At the r²SCAN+D3(BJ)-ATM level, γ-GaSe in R3m shows a cell volume V (hexagonal axes) of 296.7 Å³ and a number of atoms in the cell of 12.

According to r²SCAN+rVV10, Tl2PdAs4Se6S2 in Cm has a volume of the unit cell of 793.2 Å³ and a number of atoms in the cell of 30.

According to r²SCAN+rVV10, CsAuPuTe3 in P21/m has a unit-cell volume (12 atoms) of 420.5 Å³.

According to DFT-r2SCAN, RbLi6BiO6 in R-3m has a unit cell volume (hexagonal axes, 42 atoms) of 453.2 Å³ and a volume per atom of 10.79 Å³.

According to r²SCAN+rVV10, RbScS2 in R-3m has a volume of the conventional unit cell (hexagonal axes) of 287.8 Å³, a number of atoms in the cell of 12 and a volume per atom of 23.98 Å³.

At the MACE-MPA-0 (machine-learned potential) level, CsCaBr2I in Pmma shows a conventional cell volume (Z = 2) of 416.1 Å³.

At the DFT-PBEsol level, CaNi2Cu4 in I4/mmm shows a cell volume V of 183.1 Å³, a number of atoms in the cell of 14 and a volume per atom of 13.08 Å³.

At the DFT-r2SCAN level, Sn2Mg3S4Se in R3m shows a conventional cell volume (hexagonal axes, Z = 3) of 805.2 Å³.

According to PET-OMat-S (machine-learned potential), Li3Y6Al2In in Immm has a conventional cell volume of 596.5 Å³ and a number of atoms in the cell of 24.

At the DFT-HSE06 level, TaAg in P4/mmm shows a unit cell volume (2 atoms) of 34.84 Å³ and a volume per atom of 17.42 Å³.

According to DFT-PBE, Cr4PtSi in Pccm has a unit cell volume of 158.4 Å³ and a number of formula units Z of 2.

According to r²SCAN+rVV10, Ni3Ga2Sb4 in P21/m has a unit cell volume (Z = 8) of 1357 Å³ and a volume per atom of 18.85 Å³.